DFT results

[HSE06] AuSr2AsO6 in C2/m, +0.75% biaxial strain in the (010) plane: longest As–X distance (X = first-shell neighbor) = 1.901 Å, relative change in the (010) interplanar spacing = -0.568 %